Calculated properties

orthorhombic RbVO$_3$ (rubidium vanadium oxide) (Pbcm) was studied in G0W0@r2SCAN, with spin-orbit coupling where it matters, at 300 K, where its density-of-states mass of the holes by G0W0 equals 10.98 mₑ.

Within r2SCAN, RbEu4F10 (I4/mmm) is found to have a states at the Fermi level of 1.08 per eV per atom.

Si$_{S}$ in triclinic Tl$_2$SiS$_3$ (P$\bar{1}$) (Wyck. 2i, x/a = 0.48, y/b = 0.75, z/c = 1.0) was studied in r2SCAN+rVV10 with HSE06 band edges, where its unpaired electrons (charge +2) equals 0.00, its unpaired electrons (charge 0) equals 0.00, its unpaired electrons (charge -1) equals 1 and its unpaired electrons (charge -2) equals 0.00.

tetragonal intermetallic MgPt$_3$Zn$_2$ (P4/mmm) was studied in r2SCAN, where its reflectance (450 nm) equals 53 %, its reflectance (550 nm) equals 58 %, its reflectance (633 nm) equals 61 % and its reflectance (650 nm) equals 61 %.

Within r2SCAN+rVV10, PtSeTe on BiClTe is found to have a binding energy of 12.7 meV/Å², a spacing of 3.80 Å and an interface dipole of -0.0210 eV.

orthorhombic Cs$_2$AgVS$_4$ (cesium silver vanadium sulfide) (Fddd) was studied in vdW-DF2, where its formation energy equals -1.16 eV/atom.

YAgGa (C2/m) was studied in r2SCAN, where its field gradient Vzz (Y) equals 2.31 ×10²¹ V/m², its field gradient's asymmetry (Y) equals 0.47, its field gradient Vzz (Ag) equals 7.65 ×10²¹ V/m², its field gradient's asymmetry (Ag) equals 0.12, its field gradient Vzz (Ga) equals 5.58 ×10²¹ V/m² and its field gradient's asymmetry (Ga) equals 0.28.

hexagonal Mg$_5$ZnO$_6$ (magnesium zinc oxide) (P$\bar{6}$m2) was studied in r2SCAN, where its mean lattice thermal conductivity at 300 K equals 32.38 W/(m K), its lattice thermal conductivity across the c axis at 300 K equals 31.25 W/(m K), its lattice thermal conductivity along the c axis at 300 K equals 34.66 W/(m K) and its mean lattice thermal conductivity at 300 K with a single isotope of each element equals 33.79 W/(m K).

Within r2SCAN, the (11$\bar{2}$0) face of rhombohedral Co$_2$Sn$_3$Te$_3$ (cobalt tin telluride) (R$\bar{3}$) (top layer 2 Sn, then 2 Te, from the bulk band edges) is found to have a surface electron affinity of 4.09 eV.

Within HSE06, cubic Sr$_2$ScAuO$_6$ (strontium scandium gold oxide) (Fm$\bar{3}$m) is found to have a calculated band gap of 3.38 eV.

orthorhombic Sr$_2$ScInSe$_5$ (strontium scandium indium selenide) (Cmc2$_1$) was studied in r2SCAN+rVV10 shifted to the HSE06 gap, where its refractive index at long wavelengths equals 2.56, its electronic permittivity equals 6.56, its refractive index at 589 nm equals 2.81, its birefringence at long wavelengths equals 0.066, its birefringence at 589 nm equals 0.113 and its onset of direct absorption at 1 per μm equals 2.40 eV.

CdGe2I6 (P-31m) was studied in HSE06, where its density-of-states mass of the holes in HSE06 equals 0.81 mₑ, its complexity factor of the holes in HSE06 equals 1.0, its hole mass in HSE06, in the lightest direction equals 0.59 mₑ, its hole mass in HSE06, in the heaviest direction equals 1.03 mₑ, its least vertical distance from the holes' band to the next, near its edge, in HSE06 equals 0.29 eV and its assured complexity factor of the holes in HSE06 equals 1.0.

Within r2SCAN and r2SCAN+rVV10, rhombohedral P$_2$TeS$_6$ (R3) is found to have a refractive indices for light polarised (across c) of 3.017 and a refractive indices for light polarised (along c) of 2.274.

BaLa2Te3 (P-3m1) was studied in PBEsol+SOC, where its phonon energy below which half of the resistivity at 77 K lies equals 9.7 meV.

Within r2SCAN+rVV10, trigonal Zr$_2$O (zirconium oxide) (P$\bar{3}$1m) is found to have a magnetic moment of 0.00 μB/atom.

Within r2SCAN+SOC, conduction electrons in TiP-type HfAs (remark: The undoped crystal's own electrons and holes change the coefficient by 10 μV/K or more up to 10²¹ per cm³ at 300 K, up to 10²¹ at 600 K and up to 10²¹ at 900 K, and the second set's often at heavier doping and lower temperature too. Those values hang on the overlap, and on giving electrons and holes the same relaxation time. r2SCAN can close a real gap. HSE06 gives these bands no gap) is found to have a Seebeck coefficient at 300 K (doping 1e+18 per cm³) of -18 μV/K, a Seebeck coefficient at 300 K (doping 1e+19 per cm³) of -18 μV/K, a Seebeck coefficient at 300 K (doping 1e+20 per cm³) of -18 μV/K and a Seebeck coefficient at 300 K (doping 1e+21 per cm³) of -18 μV/K.

monoclinic LaCN$_2$F (P2$_1$/m) was studied in r2SCAN, where its shear modulus equals 39.4 GPa, its Young's modulus equals 103 GPa, its Poisson ratio equals 0.31, its density equals 4.88 g/cm³, its hydrostatic bulk modulus equals 85.2 GPa and its universal anisotropy index equals 1.7.

Within HSE06, the (001) surface of Ba2Bi2O2Se3 (C2/m) (ending in half a plane of Se over Bi, Se and O, from the bulk band edges) is found to have a surface electron affinity of 3.37 eV.

Within r2SCAN+rVV10, rhombohedral Sb(0001) on cubic Si(100), lattice match 4 (remark: this method failed a lab check: work of separation) is found to have a work of separation of 0.989 J/m².

Within revPBE0, RbNa2TaSe4 (I-42m) is found to have a calculated band gap of 3.65 eV.

romarchite (SnO) was studied in r2SCAN+rVV10, where its mean linear thermal expansion at 300 K equals 16.8 ppm/K, its fully quasi harmonic thermal expansion at 300 K equals 19.1 ppm/K, its mean Gruneisen parameter at 300 K equals 0.78, its thermal pressure at 300 K equals 1.6 MPa/K and its zero point swelling equals 0.76 % of volume.

monoclinic Au$_2$SiO$_3$ (Cc) was studied in TM, where its median energy of the optical transitions equals 5.678 eV.

rhombohedral TiVMo$_2$O$_6$ (titanium vanadium molybdenum oxide) (R3) was studied in PBEsol+DMFT, where its largest lasting moment of a d shell in the paramagnet equals 1.525 μB and its largest instantaneous moment of a d shell equals 2.124 μB.

Within r2SCAN, cubic intermetallic TmBe$_{13}$ (Fm$\bar{3}$c) is found to have an absorption of a small sphere in water (400 to 700 nm) of 15 μm²/μm³ and an absorption of a small sphere in water (700 to 1350 nm) of 8.3 μm²/μm³.